{"formula": "MgSi2B12", "sg": "Pnma", "xc": "DFT-r2SCAN", "conventional cell volume [Å³]": 563.4, "number of formula units Z": 4}
{"formula": "Fe4GeSi3", "sg": "R3", "xc": "MACE-MPA-0 (machine-learned potential)", "unit cell volume (hexagonal axes) [Å³]": 269.5, "number of formula units Z": 3}
{"formula": "cesium rubidium platinum hydride CsRbPtH4", "sg": "I-4m2", "xc": "r2SCAN+rVV10", "unit cell volume (14 atoms) [Å³]": 307.1}
{"formula": "NiAs-type CrTe", "xc": "DFT-PBEsol", "unit cell volume (Z = 2) [Å³]": 83.44}
{"formula": "RbScF2Cl2", "sg": "P4/mmm", "xc": "PET-MAD-S 1.6 (machine-learned potential)", "cell volume V (Z = 1) [Å³]": 139.4}
{"formula": "SrRh6Sn3Sb", "sg": "P-6m2", "xc": "DFT-r2SCAN", "unit-cell volume (11 atoms) [Å³]": 203.1}
{"formula": "MnCoFe3Ni3 intermetallic", "sg": "P-4m2", "xc": "DFT-PBE", "cell volume V (8 atoms) [Å³]": 91.84}
{"formula": "TiTa2Nb2 intermetallic", "sg": "C2/m", "xc": "PET-OMAD-S (machine-learned potential)", "unit cell volume (10 atoms) [Å³]": 173.5, "volume per atom [Å³]": 17.35}
{"formula": "Ti2IrZn", "sg": "Cmcm", "xc": "DFT-r2SCAN", "cell volume V (Z = 4) [Å³]": 239.0, "volume per atom [Å³]": 14.94}
{"formula": "GeSiS4", "sg": "I-4", "xc": "PET-OMat-S (machine-learned potential)", "volume of the unit cell [Å³]": 293.4, "number of atoms in the cell": 12}
{"formula": "MnFePdNi intermetallic", "sg": "P4mm", "xc": "DFT-PBEsol", "volume of the conventional unit cell [Å³]": 50.21, "number of atoms in the cell": 4}
{"formula": "lanthanum iron germanide LaFe2Ge2", "sg": "I4/mmm", "xc": "PET-MAD-S 1.6 (machine-learned potential)", "cell volume V [Å³]": 172.6, "number of atoms in the cell": 10}
{"formula": "GeSSe", "sg": "P63mc", "xc": "rev-vdW-DF2", "cell volume (Z = 2) [Å³]": 126.9}
{"formula": "CsRbLi2Br4", "sg": "Amm2", "xc": "MS1", "volume of the unit cell [Å³]": 544.5, "number of formula units Z": 2, "volume per atom [Å³]": 34.03}
{"formula": "Sc2Mg5In", "sg": "Amm2", "xc": "DFT-r2SCAN", "conventional cell volume (16 atoms) [Å³]": 357.3, "volume per atom [Å³]": 22.33}
{"formula": "TaSi3C2Ge2", "sg": "P-4m2", "xc": "SevenNet-l3i5 (machine-learned potential)", "unit cell volume [Å³]": 121.3, "number of formula units Z": 1}
{"formula": "AuTeBr8", "sg": "P-1", "xc": "r2SCAN+D4", "volume of the conventional unit cell (Z = 2) [Å³]": 671.2, "volume per atom [Å³]": 33.56}
{"formula": "cesium cadmium indium telluride CsCdInTe3", "sg": "C2/c", "xc": "r2SCAN+D4", "unit cell volume (96 atoms) [Å³]": 3906}
{"formula": "ZrAsF", "sg": "Pc", "xc": "r2SCAN+rVV10", "cell volume (Z = 18) [Å³]": 922.3}
{"formula": "magnesium mercury telluride MgHg2Te3", "sg": "Cc", "xc": "DFT-r2SCAN", "cell volume V [Å³]": 835.7, "number of atoms in the cell": 24}
{"formula": "Ga4PAs3", "sg": "R3m", "xc": "PET-OMAD-S (machine-learned potential)", "unit cell volume (hexagonal axes) [Å³]": 528.8, "number of atoms in the cell": 24, "volume per atom [Å³]": 22.03}
{"formula": "TiNi4Cu intermetallic", "sg": "F-43m", "xc": "DFT-r2SCAN", "unit-cell volume [Å³]": 278.4, "number of formula units Z": 4}
{"formula": "zinc oxide ZnO", "sg": "I4cm", "xc": "DFT-HSE06", "unit-cell volume (16 atoms) [Å³]": 214.0}
{"formula": "potassium chromium manganese oxide KCr4Mn3O12", "sg": "Im-3", "xc": "PBE+U", "volume of the unit cell [Å³]": 417.6, "number of formula units Z": 2}
{"formula": "MgCd3HgSeTe4", "sg": "Cm", "xc": "DFT-HSE06", "conventional cell volume [Å³]": 674.6, "number of formula units Z": 2, "volume per atom [Å³]": 33.73}
{"formula": "Bi3SbSe2Te4", "sg": "Pm", "xc": "r2SCAN+D3(BJ)", "volume of the conventional unit cell [Å³]": 324.9, "number of atoms in the cell": 10, "volume per atom [Å³]": 32.49}
{"formula": "ZrOSe", "sg": "I-4m2", "xc": "MACE-MPA-0 (machine-learned potential)", "volume of the conventional unit cell (Z = 4) [Å³]": 251.5}
{"formula": "alpha-cristobalite-like CO2", "xc": "DFT-r2SCAN", "conventional cell volume [Å³]": 89.91, "number of atoms in the cell": 12, "volume per atom [Å³]": 7.493}
{"formula": "LaWB4", "sg": "Pbam", "xc": "DFT-r2SCAN", "cell volume V (Z = 4) [Å³]": 278.2}
{"formula": "rubidium strontium niobium chloride Rb2SrNb6Cl18", "sg": "R-3", "xc": "r2SCAN+rVV10", "volume of the conventional unit cell (hexagonal axes) [Å³]": 1965, "number of atoms in the cell": 81}
{"formula": "francium rhodium fluoride FrRhF6", "sg": "R-3", "xc": "DFT-r2SCAN", "cell volume V (hexagonal axes, 24 atoms) [Å³]": 440.0}
{"formula": "Sr2Pb2Sb2O", "sg": "I4mm", "xc": "TM", "volume of the unit cell (14 atoms) [Å³]": 398.8}